First-principles data

Formula  Space group  Method  Result
In5P3As2  R-3m  SevenNet-0 (machine-learned potential)  unit cell volume (hexagonal axes) 662.8 Å³; number of formula units Z 3
Nb<sub>3</sub>MoW  #63  DFT-r2SCAN  unit cell volume (20 atoms) 339.9 Å³
Cd<sub>4</sub>ZnSTe<sub>4</sub>  #160  DFT-PBEsol  unit cell volume (hexagonal axes) 926.5 Å³; number of atoms in the cell 30
AuSbTe<sub>2</sub>  #65  vdW-DF3-opt1  unit cell volume (8 atoms) 214.1 Å³
ThCr2Si2-type BaRh<sub>2</sub>As<sub>2</sub>  -  PET-MAD-S 1.6 (machine-learned potential)  unit cell volume (Z = 2) 214.9 Å³
Ba<sub>3</sub>SrBi<sub>2</sub>  #71  PET-OMAD-S (machine-learned potential)  unit cell volume 506.9 Å³; number of formula units Z 2
HfTi<sub>2</sub>N<sub>3</sub>  #139  MACE-MPA-0 (machine-learned potential)  unit cell volume (12 atoms) 125.3 Å³
ZnSiN2  R3m  PBEsol+D3  unit cell volume (hexagonal axes) 124.0 Å³; number of atoms in the cell 12; volume per atom 10.33 Å³
Pb<sub>2</sub>YAlS<sub>5</sub>  #36  DFT-r2SCAN  unit cell volume 879.1 Å³; number of formula units Z 4
Ga3AlN4  Cm  DFT-r2SCAN  unit cell volume 189.4 Å³; number of formula units Z 2
ZrGeO<sub>4</sub>  #65  rigid-ion Morse (force field)  unit cell volume 132.7 Å³; number of atoms in the cell 12; volume per atom 11.06 Å³
ThP<sub>2</sub>S<sub>6</sub>  #84  PET-OMat-S+D3(BJ) (machine-learned potential)  unit cell volume (Z = 2) 454.5 Å³
Ir<sub>2</sub>Se<sub>3</sub>  #167  DFT-r2SCAN  unit cell volume (hexagonal axes, 30 atoms) 572.7 Å³
ZrTi<sub>2</sub>ZnIn<sub>2</sub>  #139  DFT-PBEsol  unit cell volume (24 atoms) 436.8 Å³
RbKPtGe  #156  r²SCAN+rVV10  unit cell volume (4 atoms) 134.5 Å³
Ga<sub>7</sub>NSb<sub>6</sub>  #160  DFT-r2SCAN  unit cell volume (hexagonal axes) 1110 Å³; number of formula units Z 3; volume per atom 26.42 Å³
ordered Cs<sub>0.75</sub>Rb<sub>0.25</sub>Hg  #1  PET-MAD-S 1.6 (machine-learned potential)  unit cell volume (8 atoms) 360.6 Å³
PuBr3  Cmcm  r²SCAN+D3(BJ)  unit cell volume (16 atoms) 472.7 Å³
Sc<sub>2</sub>Al  #194  PET-OMAD-S (machine-learned potential)  unit cell volume (6 atoms) 123.9 Å³; volume per atom 20.65 Å³
H2Cd2O3  P-3m1  HSE06+D3  unit cell volume 77.99 Å³; number of formula units Z 1
TiTaNbN<sub>3</sub>  #44  DFT-PBE  unit cell volume 124.8 Å³; number of atoms in the cell 12; volume per atom 10.40 Å³
PdAuNiSn  #156  DFT-HSE06  unit cell volume (Z = 1) 72.52 Å³
Au<sub>4</sub>Zn  #139  DFT (LDA)  unit cell volume 160.1 Å³; number of atoms in the cell 10; volume per atom 16.01 Å³
Sb<sub>4</sub>As<sub>2</sub>TeS<sub>3</sub>  #8  HSE06+D3  unit cell volume (20 atoms) 514.5 Å³
CaAg5Ga  I-4m2  DFT-r2SCAN  unit cell volume 267.6 Å³; number of atoms in the cell 14; volume per atom 19.12 Å³
Hg<sub>3</sub>CdO<sub>4</sub>  #12  r²SCAN+rVV10  unit cell volume 250.7 Å³; number of formula units Z 2
Tb2O3  P-3m1  DFT-r2SCAN  unit cell volume (Z = 1) 69.88 Å³
Re3N  P-6m2  DFT-HSE06  unit cell volume (4 atoms) 48.18 Å³
cubic TaC  -  DFT (LDA)  unit cell volume (8 atoms) 85.99 Å³
BaCd2Ge2  Fmmm  DFT-PBEsol  unit cell volume (20 atoms) 485.4 Å³; volume per atom 24.27 Å³
GdSc23PTe12S23  Pm  r²SCAN+rVV10  unit cell volume (60 atoms) 1501 Å³; volume per atom 25.02 Å³
YSc<sub>2</sub>Pd<sub>3</sub>  #123  DFT-r2SCAN  unit cell volume 114.1 Å³; number of formula units Z 1; volume per atom 19.02 Å³